First-principles data

r2SCAN with spin–orbit coupling gives mobile electrons in α-ZrI2 [P21/m, No. 11] (remark: The undoped crystal's own electrons and holes change the coefficient by 10 μV/K or more up to 10¹⁸ per cm³ at 300 K, up to 10²⁰ at 600 K and up to 10²⁰ at 900 K, and the second set's often at heavier doping and lower temperature too. Those values hang on the gap, and on giving electrons and holes the same relaxation time. r2SCAN usually makes a gap too narrow) a highest power factor over relaxation time (300 K) of 19 ×10¹⁰ W/(m K² s), a highest power factor over relaxation time (600 K) of 36 ×10¹⁰ W/(m K² s) and a highest power factor over relaxation time (900 K) of 42 ×10¹⁰ W/(m K² s).